1. LaGdCu2O4 (P-3m1): r2SCAN meta-GGA mean atoms-in-molecules (AIM) charge on La 2.12 e, mean atoms-in-molecules (AIM) charge on Gd 2.17 e, mean atoms-in-molecules (AIM) charge on Cu 0.53 e, mean atoms-in-molecules (AIM) charge on O -1.34 e
2. Ca3Mn2W2O12 (P1): r²SCAN+U mean atoms-in-molecules (AIM) charge on Ca 1.61 e, mean atoms-in-molecules (AIM) charge on Mn 1.88 e, mean atoms-in-molecules (AIM) charge on W 3.19 e, mean atoms-in-molecules (AIM) charge on O -1.25 e
3. Mo2RhIr (Pmm2): r2SCAN meta-GGA mean atoms-in-molecules (AIM) charge on Mo 0.77 e, mean atoms-in-molecules (AIM) charge on Rh -0.62 e, mean atoms-in-molecules (AIM) charge on Ir -0.93 e
4. ZnB2S4O16 (P21/c): r2SCAN meta-GGA mean atoms-in-molecules (AIM) charge on Zn 1.55 e, mean atoms-in-molecules (AIM) charge on B 2.46 e, mean atoms-in-molecules (AIM) charge on S 4.10 e, mean atoms-in-molecules (AIM) charge on O -1.43 e